Calculated properties

Compound  Space group  Method  Remark  Result
tetragonal Ti4CrIr3  #123  r²SCAN  -  volume of the conventional unit cell (Z = 1) 116.7 Å³
orthorhombic Pd3Sb2  #72  MACE-MPA-0 (machine-learned potential)  -  volume of the conventional unit cell (20 atoms) 387.6 Å³; volume per atom 19.38 Å³
monoclinic AgPd3Zn2Si4  #5  PBEsol  -  volume of the conventional unit cell 323.3 Å³; number of formula units Z 2; volume per atom 16.17 Å³
rhombohedral AgRhS2  #166  MACE-MPA-0 (machine-learned potential)  -  volume of the conventional unit cell (hexagonal axes) 241.3 Å³; number of atoms in the cell 12
trigonal Na2Li4UO6  #164  MACE-MPA-0 (machine-learned potential)  -  volume of the conventional unit cell 178.8 Å³; number of formula units Z 1
triclinic C16H20S2  #2  vdW-DF3-opt2  -  volume of the conventional unit cell 338.0 Å³; number of formula units Z 1
trigonal B2NSb  #156  r2SCAN+rVV10  -  volume of the conventional unit cell (12 atoms) 166.3 Å³
SrTiO2  R3m  PBEsol  doubtful  volume of the conventional unit cell (hexagonal axes, 12 atoms) 193.5 Å³
GaAl3SbAs3  P3m1  HISS+SOC  -  volume of the conventional unit cell 193.0 Å³; number of formula units Z 1; volume per atom 24.12 Å³
Nb3Mo2Ru  Cmmm  PBEsol  -  volume of the conventional unit cell (Z = 4) 383.3 Å³
GeSe3S  P21  r2SCAN+rVV10  -  volume of the conventional unit cell 277.2 Å³; number of atoms in the cell 10
L10 FePd  #123  r²SCAN  -  volume of the conventional unit cell 27.38 Å³; number of formula units Z 1